Ba1 F4 O1 V1 (Fdd2) / r2SCAN+U / magnetic moment: 0.14 μ_B/atom
C2 F5 O4 Rb1 Sb2 (P2<sub>1</sub>2<sub>1</sub>2<sub>1</sub>) / DFT (r2SCAN) / m<sub>e</sub>* along b: 5.5 m_e / electron effective mass along [100]: 10 m_e
Sb(N3)3 (P-1) / r2SCAN + SOC / spin-splitting energy ΔE (VB): 0.00 meV / valence-band spin-splitting coefficient α: 0.00 eV Å / CB spin splitting: 0.00 meV / conduction-band spin-splitting coefficient α: 0.00 eV Å
ordered BeSe<sub>0.5</sub>S<sub>0.5</sub> (I-42d), F<sub>Se</sub>, in the growth that favours it most / r2SCAN with HSE06 band edges / defect formation energy ΔH<sub>D</sub>,q (q = +1, E<sub>F</sub> = E<sub>V</sub>): -0.11 eV / defect formation energy ΔH<sub>D</sub>,q (q = -1, E<sub>F</sub> = E<sub>V</sub>): 6.21 eV
Cu4 Ge1 Si3 Sr2 (P-4m2) / DFT (r2SCAN) / Sr 4d projected DOS at the Fermi level (states/eV per Sr atom): 0.35 / Cu 3d projected DOS at the Fermi level (states/eV per Cu atom): 0.14 / Ge 4s projected DOS at the Fermi level (states/eV per Ge atom): 0.079 / Ge 4p projected DOS at the Fermi level (states/eV per Ge atom): 0.33 / Si 3p projected DOS at the Fermi level (states/eV per Si atom): 0.51
Ba2 Li3 N4 Ta1 (C2/c) / DFT (r2SCAN) / magnetic moment: 0.00 μ_B/atom
O6 U1 W1 (P1) / r2SCAN+U (remark: without LO-TO splitting) / highest Γ-point phonon frequency: 994 cm⁻¹
zinc germanate (Pnma) / DFT (r2SCAN) / formation enthalpy: -1.72 eV per atom